Calculated properties

rhombohedral Y2GaSe (No. 166) | r2SCAN | energy above hull 71 meV/atom | cohesive energy 4.77 eV/atom | states at Fermi level 0.35 per eV per atom | unenhanced Sommerfeld coefficient 3.28 mJ/(mol K²) | density 5.46 g/cm³
monoclinic Y4Sb2AsTe (No. 10) | r2SCAN+rVV10 | energy above hull 35 meV/atom | cohesive energy 5.14 eV/atom | states at Fermi level 0.23 per eV per atom | unenhanced Sommerfeld coefficient 4.32 mJ/(mol K²) | density 5.93 g/cm³ | formation energy with spin-orbit coupling -1.568 eV/atom
rhombohedral Mg2Ni3Al (No. 166) | r2SCAN | energy above hull 6 meV/atom | cohesive energy 3.83 eV/atom | states at Fermi level 0.35 per eV per atom | unenhanced Sommerfeld coefficient 4.92 mJ/(mol K²) | density 5.14 g/cm³
MnFe7 (I4/mmm) | r2SCAN | energy above hull 59 meV/atom | cohesive energy 4.43 eV/atom | states at Fermi level 0.66 per eV per atom | unenhanced Sommerfeld coefficient 12.40 mJ/(mol K²) | density 7.59 g/cm³
monoclinic Ag2Au3 (No. 12) | r2SCAN | energy above hull 10 meV/atom | cohesive energy 3.26 eV/atom | states at Fermi level 0.24 per eV per atom | unenhanced Sommerfeld coefficient 2.90 mJ/(mol K²) | density 15.38 g/cm³ | formation energy with spin-orbit coupling -0.059 eV/atom
B2 CuZn | r2SCAN | energy above hull 2 meV/atom | cohesive energy 2.79 eV/atom | states at Fermi level 0.24 per eV per atom | unenhanced Sommerfeld coefficient 1.12 mJ/(mol K²) | density 8.61 g/cm³; vs expt.: density 8.32 g/cm³ (zhanghengite, calculated from X-ray cell)
FeThI (P-3m1) | r2SCAN+rVV10 | energy above hull 0.0 meV/atom | cohesive energy 4.88 eV/atom | states at Fermi level 0.42 per eV per atom | unenhanced Sommerfeld coefficient 2.97 mJ/(mol K²) | density 7.91 g/cm³ | formation energy with spin-orbit coupling -0.643 eV/atom
rhombohedral BaCu4As2 (No. 166) | r2SCAN | energy above hull 47 meV/atom | cohesive energy 3.73 eV/atom | states at Fermi level 0.22 per eV per atom | unenhanced Sommerfeld coefficient 3.71 mJ/(mol K²) | density 7.18 g/cm³
monoclinic InTa5S8 (No. 12) | r2SCAN | energy above hull 91 meV/atom | cohesive energy 5.77 eV/atom | states at Fermi level 0.43 per eV per atom | unenhanced Sommerfeld coefficient 14.1 mJ/(mol K²) | density 7.99 g/cm³ | formation energy with spin-orbit coupling -1.059 eV/atom
tetragonal YIrSi3 (No. 107) | r2SCAN | energy above hull 5 meV/atom | cohesive energy 5.88 eV/atom | states at Fermi level 0.25 per eV per atom | unenhanced Sommerfeld coefficient 2.90 mJ/(mol K²) | density 7.12 g/cm³ | formation energy with spin-orbit coupling -0.823 eV/atom
tetragonal PdPtSe2 (No. 115) | r2SCAN | energy above hull 26 meV/atom | cohesive energy 4.08 eV/atom | states at Fermi level 0.12 per eV per atom | unenhanced Sommerfeld coefficient 1.16 mJ/(mol K²) | density 8.76 g/cm³ | formation energy with spin-orbit coupling -0.348 eV/atom
orthorhombic Ti2Ni5Rh (No. 55) | r2SCAN | energy above hull 5 meV/atom | cohesive energy 5.26 eV/atom | states at Fermi level 0.52 per eV per atom | unenhanced Sommerfeld coefficient 9.92 mJ/(mol K²) | density 8.62 g/cm³